formula; symmetry; theory; result
K3Dy2YO6; C2/m; DFT-r2SCAN; "electric field gradient Vzz at Y 8.32 ×10²¹ V/m²; η of the EFG at Y 0.00"
monoclinic La3PTe2; C2/m; r2SCAN+rVV10; "electric field gradient Vzz at P 0.22 ×10²¹ V/m²; η of the EFG at P 0.38"
Zr2N2S; P63/mmc; DFT-r2SCAN; "electric field gradient Vzz at Zr 4.31 ×10²¹ V/m²; η of the EFG at Zr 0.00; absolute value of eQV_zz/h at the zirconium nucleus 18.4 MHz; highest nuclear quadrupole resonance frequency of zirconium 5.51 MHz; electric field gradient Vzz at N -0.51 ×10²¹ V/m²; η of the EFG at N 0.00"
rhombohedral Y8GeAs3Se4; R-3m; DFT-r2SCAN; "electric field gradient Vzz at Ge 0.69 ×10²¹ V/m²; η of the EFG at Ge 0.00; absolute value of eQV_zz/h at the germanium nucleus 3.25 MHz; highest nuclear quadrupole resonance frequency of germanium 0.542 MHz; electric field gradient Vzz at As 1.34 ×10²¹ V/m²; η of the EFG at As 0.58"
tetragonal GaMoO4F; P4/nmm; DFT-r2SCAN; "electric field gradient Vzz at F 14.4 ×10²¹ V/m²; η of the EFG at F 0.00"
tetragonal Ca2RhIr3P4; P-4m2; DFT-r2SCAN; "electric field gradient Vzz at Ca 0.56 ×10²¹ V/m²; η of the EFG at Ca 0.47; absolute value of eQV_zz/h at the calcium nucleus 0.552 MHz; highest nuclear quadrupole resonance frequency of calcium 0.116 MHz; electric field gradient Vzz at Rh -3.79 ×10²¹ V/m²; η of the EFG at Rh 0.00"
C10H14B2CdCl4N2O4; P-1; r2SCAN+rVV10; "electric field gradient Vzz at B 2.99 ×10²¹ V/m²; η of the EFG at B 0.27; absolute value of eQV_zz/h at the boron nucleus 2.94 MHz; highest nuclear quadrupole resonance frequency of boron 1.49 MHz"
tetragonal CaNiAs2; P4/nmm; DFT-r2SCAN; "electric field gradient Vzz at Ca -0.70 ×10²¹ V/m²; η of the EFG at Ca 0.00; absolute value of eQV_zz/h at the calcium nucleus 0.690 MHz; highest nuclear quadrupole resonance frequency of calcium 0.148 MHz; electric field gradient Vzz at Ni 1.77 ×10²¹ V/m²; η of the EFG at Ni 0.00"
monoclinic Sc3CSeF; P2_1/m; DFT-r2SCAN; "electric field gradient Vzz at C 0.39 ×10²¹ V/m²; η of the EFG at C 0.48; electric field gradient Vzz at Se 6.60 ×10²¹ V/m²; η of the EFG at Se 0.22; electric field gradient Vzz at F -2.63 ×10²¹ V/m²; η of the EFG at F 0.17"
orthorhombic Cs4Au3As; Pmm2; DFT-r2SCAN; "electric field gradient Vzz at As -18.1 ×10²¹ V/m²; η of the EFG at As 0.41; absolute value of eQV_zz/h at the arsenic nucleus 136 MHz; highest nuclear quadrupole resonance frequency of arsenic 70.1 MHz"
orthorhombic MnIn2O5; Pnma; r2SCAN+U; "electric field gradient Vzz at Mn -4.10 ×10²¹ V/m²; η of the EFG at Mn 0.11; absolute value of eQV_zz/h at the manganese nucleus 32.7 MHz; highest nuclear quadrupole resonance frequency of manganese 9.79 MHz"
tetragonal Ag6ZnIn2; P4_2/mnm; DFT-r2SCAN; "electric field gradient Vzz at Zn 1.03 ×10²¹ V/m²; η of the EFG at Zn 0.77; absolute value of eQV_zz/h at the zinc nucleus 3.04 MHz; highest nuclear quadrupole resonance frequency of zinc 0.836 MHz; electric field gradient Vzz at In -2.61 ×10²¹ V/m²; η of the EFG at In 0.38"
orthorhombic Cu8Zn2Ga; Immm; DFT-r2SCAN; "electric field gradient Vzz at Zn -2.77 ×10²¹ V/m²; η of the EFG at Zn 0.22; absolute value of eQV_zz/h at the zinc nucleus 8.17 MHz; highest nuclear quadrupole resonance frequency of zinc 2.43 MHz; electric field gradient Vzz at Ga -2.24 ×10²¹ V/m²; η of the EFG at Ga 0.54"
cubic La3Rh4Ge4; I-43m; DFT-r2SCAN; "electric field gradient Vzz at La -30.6 ×10²¹ V/m²; η of the EFG at La 0.00; absolute value of eQV_zz/h at the lanthanum nucleus 153 MHz; highest nuclear quadrupole resonance frequency of lanthanum 32.7 MHz; electric field gradient Vzz at Rh -1.25 ×10²¹ V/m²; η of the EFG at Rh 0.00"
monoclinic BiIrS; P2_1/c; DFT-r2SCAN; "electric field gradient Vzz at Bi 94.5 ×10²¹ V/m²; η of the EFG at Bi 0.16; absolute value of eQV_zz/h at the bismuth nucleus 965 MHz; highest nuclear quadrupole resonance frequency of bismuth 160 MHz; electric field gradient Vzz at S -2.86 ×10²¹ V/m²; η of the EFG at S 0.36"
MgIn2(BO3)2; P-1; DFT-r2SCAN; "electric field gradient Vzz at Mg 0.89 ×10²¹ V/m²; η of the EFG at Mg 0.30; absolute value of eQV_zz/h at the magnesium nucleus 4.27 MHz; highest nuclear quadrupole resonance frequency of magnesium 1.26 MHz; electric field gradient Vzz at In -21.9 ×10²¹ V/m²; η of the EFG at In 0.54"
monoclinic KY(NH2)4; C2/c; DFT-r2SCAN; "electric field gradient Vzz at K 2.08 ×10²¹ V/m²; η of the EFG at K 0.59; absolute value of eQV_zz/h at the potassium nucleus 3.04 MHz; highest nuclear quadrupole resonance frequency of potassium 1.60 MHz; electric field gradient Vzz at Y -2.79 ×10²¹ V/m²; η of the EFG at Y 0.81"
monoclinic K2CdZn2S4; C2/m; DFT-r2SCAN; "electric field gradient Vzz at K 0.65 ×10²¹ V/m²; η of the EFG at K 0.92; absolute value of eQV_zz/h at the potassium nucleus 0.943 MHz; highest nuclear quadrupole resonance frequency of potassium 0.534 MHz; electric field gradient Vzz at Cd 18.6 ×10²¹ V/m²; η of the EFG at Cd 0.08"
CrNiB; C2/m; DFT-r2SCAN; "electric field gradient Vzz at Cr -1.05 ×10²¹ V/m²; η of the EFG at Cr 0.15; absolute value of eQV_zz/h at the chromium nucleus 3.80 MHz; highest nuclear quadrupole resonance frequency of chromium 1.91 MHz; electric field gradient Vzz at Ni -1.67 ×10²¹ V/m²; η of the EFG at Ni 0.31"
tetragonal Ca2RhGe2; P4/mbm; DFT-r2SCAN; "electric field gradient Vzz at Ca -1.64 ×10²¹ V/m²; η of the EFG at Ca 0.42; absolute value of eQV_zz/h at the calcium nucleus 1.62 MHz; highest nuclear quadrupole resonance frequency of calcium 0.341 MHz; electric field gradient Vzz at Rh 8.06 ×10²¹ V/m²; η of the EFG at Rh 0.00"
orthorhombic barium orthoborate (Ba3(BO3)2); Pnnm; DFT-r2SCAN; "electric field gradient Vzz at B 2.64 ×10²¹ V/m²; η of the EFG at B 0.04; absolute value of eQV_zz/h at the boron nucleus 2.59 MHz; highest nuclear quadrupole resonance frequency of boron 1.30 MHz"
Zn2TeF8; C2/m; DFT-r2SCAN; "electric field gradient Vzz at Zn -2.64 ×10²¹ V/m²; η of the EFG at Zn 0.70; absolute value of eQV_zz/h at the zinc nucleus 7.79 MHz; highest nuclear quadrupole resonance frequency of zinc 2.17 MHz; electric field gradient Vzz at Te 5.39 ×10²¹ V/m²; η of the EFG at Te 0.47"
CaAgSn2Se4; P2/m; r2SCAN+rVV10; "electric field gradient Vzz at Ag 0.61 ×10²¹ V/m²; η of the EFG at Ag 0.55; electric field gradient Vzz at Ca 0.31 ×10²¹ V/m²; η of the EFG at Ca 0.29; absolute value of eQV_zz/h at the calcium nucleus 0.303 MHz; highest nuclear quadrupole resonance frequency of calcium 0.064 MHz"
tetragonal Mg4Pd4Pt5; I4/m; DFT-r2SCAN; "electric field gradient Vzz at Mg -0.56 ×10²¹ V/m²; η of the EFG at Mg 0.32; absolute value of eQV_zz/h at the magnesium nucleus 2.70 MHz; highest nuclear quadrupole resonance frequency of magnesium 0.795 MHz; electric field gradient Vzz at Pd 2.99 ×10²¹ V/m²; η of the EFG at Pd 0.39"
orthorhombic La3GaTe2; Fddd; r2SCAN+rVV10; "electric field gradient Vzz at Ga 0.88 ×10²¹ V/m²; η of the EFG at Ga 0.78; absolute value of eQV_zz/h at the gallium nucleus 3.66 MHz; highest nuclear quadrupole resonance frequency of gallium 2.01 MHz"
monoclinic cesium trichlorochromate(II) (CsCrCl3); C2/c; r2SCAN+U+rVV10; "electric field gradient Vzz at Cs 4.51 ×10²¹ V/m²; η of the EFG at Cs 0.01; absolute value of eQV_zz/h at the cesium nucleus 0.374 MHz; highest nuclear quadrupole resonance frequency of cesium 0.080 MHz; electric field gradient Vzz at Cr -6.88 ×10²¹ V/m²; η of the EFG at Cr 0.37"
orthorhombic LaSc2Se4; Cmcm; DFT-r2SCAN; "electric field gradient Vzz at La 11.3 ×10²¹ V/m²; η of the EFG at La 0.79; absolute value of eQV_zz/h at the lanthanum nucleus 56.5 MHz; highest nuclear quadrupole resonance frequency of lanthanum 11.3 MHz; electric field gradient Vzz at Sc -0.71 ×10²¹ V/m²; η of the EFG at Sc 0.11"
tetragonal Fe3Rh4Ge; P4/mmm; DFT-r2SCAN; "electric field gradient Vzz at Rh -2.33 ×10²¹ V/m²; η of the EFG at Rh 0.88; electric field gradient Vzz at Ge -0.69 ×10²¹ V/m²; η of the EFG at Ge 0.00; absolute value of eQV_zz/h at the germanium nucleus 3.27 MHz; highest nuclear quadrupole resonance frequency of germanium 0.546 MHz"
NaTlBeI4; P21/m; r2SCAN+rVV10; "electric field gradient Vzz at Be -0.032 ×10²¹ V/m²; η of the EFG at Be 0.61; absolute value of eQV_zz/h at the beryllium nucleus 0.040 MHz; highest nuclear quadrupole resonance frequency of beryllium 0.021 MHz"
orthorhombic HfZr3; Imm2; DFT-r2SCAN; "electric field gradient Vzz at Hf 10.3 ×10²¹ V/m²; η of the EFG at Hf 0.06; absolute value of eQV_zz/h at the hafnium nucleus 838 MHz; highest nuclear quadrupole resonance frequency of hafnium 179 MHz"
LiHgInF6; P42nm; DFT-r2SCAN; "electric field gradient Vzz at Li -0.034 ×10²¹ V/m²; absolute value of eQV_zz/h at the lithium nucleus 0.033 MHz; highest nuclear quadrupole resonance frequency of lithium 0.017 MHz; electric field gradient Vzz at In 4.78 ×10²¹ V/m²; η of the EFG at In 0.57"
YMgAu2Al2; P-3m1; DFT-r2SCAN; "electric field gradient Vzz at Al 3.07 ×10²¹ V/m²; η of the EFG at Al 0.00; absolute value of eQV_zz/h at the aluminum nucleus 10.9 MHz; highest nuclear quadrupole resonance frequency of aluminum 3.26 MHz"